Within r²SCAN+U, monoclinic Ag$_2$Ni$_2$PtO$_6$ in C2/m, #12 is found to have an energy above hull of 81 meV/atom, a states at Fermi level of 0.32 per eV per atom, an unenhanced Sommerfeld coefficient of 8.2 mJ/(mol K²), a density of 7.93 g/cm³ and a formation energy with spin-orbit coupling of -0.704 eV/atom.
ScNi3CuB in P6/mmm was studied in DFT (r2SCAN), where its energy above hull equals 0.0 meV/atom, its cohesive energy equals 5.12 eV/atom, its states at Fermi level equals 0.47 per eV per atom, its unenhanced Sommerfeld coefficient equals 6.60 mJ/(mol K²) and its density equals 7.00 g/cm³.